r²SCAN gives La5Co19 (space group R-3m) a magnetic moment of 26.88 μB per formula unit. r²SCAN predicts that τ-phase U2Co21B6 has a magnetic moment of 23.51 μB per formula unit. r²SCAN predicts that Ag2TcBr6 (space group P-31m) has a magnetic moment of 0.00 μB per formula unit. r²SCAN gives Tl3AuTeO5 (space group P-1) a magnetic moment of 0.00 μB per formula unit. r2SCAN+U predicts that K2BaCu2O3 (space group Amm2) has a magnetic moment of 0.00 μB per formula unit. PBEsol gives LiCuSb (space group F-43m) a magnetic moment of 0.00 μB per formula unit. r²SCAN predicts that ZrTi3Ge2 (space group I4mm) has a magnetic moment of 0.00 μB per formula unit. HSE06 gives AlSiCN (space group R3m) a magnetic moment of 0.00 μB per formula unit. OFR2 gives NbMnPd6 (space group P4/mmm) a magnetic moment of 4.57 μB per formula unit. r²SCAN gives La4MgTi3O12 (space group P-1) a magnetic moment of 2.0 μB per formula unit. HSE06+D3(BJ) predicts that PdNO2F6 (space group Cmmm) (remark: another spin order may be lower) has a magnetic moment of 1.0 μB per formula unit. r²SCAN predicts that Ti10Cd2PbB16 (space group P3m1) has a magnetic moment of 0.00 μB per formula unit. HSE06 gives NaLiBi2O6 (space group R3) a magnetic moment of 0.00 μB per formula unit. SCAN predicts that LaCrGe3 (space group P6_3/mmc) (remark: other calculations of this phase find no net moment) has a magnetic moment of 1.74 μB per formula unit. PBE gives AgBaPrSe3 (space group Cmcm) (remark: 4f moments left out) a magnetic moment of 0.00 μB per formula unit. r2SCAN+rVV10 predicts that Ni2GaAlS5 (space group P4/nmm) has a magnetic moment of 0.00 μB per formula unit. r2SCAN+U predicts that KRa2Ni2F9 (space group R3m) has a magnetic moment of 0.00 μB per formula unit. PBEsol gives WCo4Al3 (space group I4/mmm) (remark: another spin order may be lower) a magnetic moment of 2.92 μB per formula unit. HSE06 predicts that KLaO2 (space group R-3m) has a magnetic moment of 0.00 μB per formula unit. r2SCAN+rVV10 gives Ba2PbI6 (space group Immm) a magnetic moment of 0.00 μB per formula unit. PBEsol gives Mn2InC2 (space group Cmmm) (remark: not the ground state) a magnetic moment of 5.71 μB per formula unit. r²SCAN predicts that Sm3AuO6 (space group P-1) (remark: 4f moments left out) has a magnetic moment of 0.00 μB per formula unit. PBEsol gives Ni2Co3Cu3Al2 (space group Pm) (remark: another spin order may be lower) a magnetic moment of 4.62 μB per formula unit. r²SCAN gives CaIrSn2 (space group Cmcm) a magnetic moment of 0.00 μB per formula unit.